DFT results

## P3₂21 SiO₂ (01-11)/I-42d ZnSnAs₂ (110) heterojunction
r²SCAN+rVV10 with HSE06 band edges results
valence band offset E_v(SiO₂) − E_v(ZnSnAs₂): -3.63 eV
conduction band offset E_c(SiO₂) − E_c(ZnSnAs₂): 3.59 eV

## Ba₂PdZn₃Ga₄ in #115
r²SCAN results
(ρλ)_max (worst transport axis): 36.2 ×10⁻¹⁶ Ω m²

## Sr₂HfS₄ in #55, uniaxial [010] strain of +0.5%
GW (G₀W₀@HSE06) results
calculated smallest direct gap: 2.956 eV

## Ba₂CaSn₂Sb₄ in #12
r²SCAN+rVV10 results
interband contribution to ε_2 at 3 eV: 16
interband contribution to ε_2 at 5 eV: 6.9

## LaAlS₃ in #14
r²SCAN results
main component V_zz of the EFG tensor at La: 8.15 ×10²¹ V/m²
EFG asymmetry parameter η at the La site: 0.60
La quadrupolar coupling magnitude: 40.6 MHz
highest NQR transition frequency for La: 8.37 MHz
main component V_zz of the EFG tensor at Al: 0.68 ×10²¹ V/m²
EFG asymmetry parameter η at the Al site: 0.41

## ordered In₀.₆₂₅Ga₀.₃₇₅P₀.₃₇₅As₀.₆₂₅ in #25, neutral As on the In site (As_{In}) (next to 2 As and 2 P), 32-atom simulation cell
HSE results
calculated maximum gap around the Fermi energy: 0.319 eV
calculated highest occupied to lowest unoccupied eigenvalue gap: 0.319 eV

## Ba₂AgAu₆Ga in #166
r²SCAN results
ε′(633 nm): -2.3
imaginary permittivity ε″ at 633 nm: 16

## C₁₂H₈N₂O₄Pd in #14
r²SCAN+rVV10 results
average QTAIM atomic volume of N: 11.2 Å3
average QTAIM atomic volume of H: 5.6 Å3
average QTAIM atomic volume of Pd: 18.0 Å3
average QTAIM atomic volume of C: 9.0 Å3
average QTAIM atomic volume of O: 16.5 Å3

## MgNiO₂ in #141, (001) face
r²SCAN+U results
surface IP: 5.08 eV

## ordered SrRh₂In₀.₅Ga₁.₅ in #115
r²SCAN results
interband contribution to ε_2 at 3 eV: 8.5
interband contribution to ε_2 at 5 eV: 3.6

## La₃Cu₄Si₄ in #71
r²SCAN results
(ρλ)_max (worst transport axis): 46.5 ×10⁻¹⁶ Ω m²

## ordered Sn₀.₉Si₀.₁ in #160, (0001) biaxial strain, ε = +1%
PET-MAD-S 1.6 (machine-learned potential) results
min. optical phonon freq. at Γ (imag. as negative): 27.56 cm⁻¹

## PrSc3(BO3)4 in C2/c, at 600 K
r²SCAN results
grain-interior phonon thermal conductivity parallel to a at 100 nm grain size: 1.9 W/m-K
κ_L along b in a single 100 nm grain: 2.3 W/m-K
lattice thermal conductivity κ_L of an individual 100 nm crystallite along the c axis: 1.6 W/m-K

## RbBi₃O₄Cl₂ in #38
r²SCAN results
conduction-band effective mass along a: 0.38 m0
m_e* along b: 0.38 m0
electron effective mass m_e* along the c direction: 20 m0

## Y₂Ru₅Zn₅ in #47
r²SCAN results
average QTAIM atomic volume of Y: 15.5 Å3
average QTAIM atomic volume of Ru: 19.6 Å3
average QTAIM atomic volume of Zn: 13.8 Å3

## CsTlZrF₆ in #149
GGA-PBEsol results
bulk modulus: 15 GPa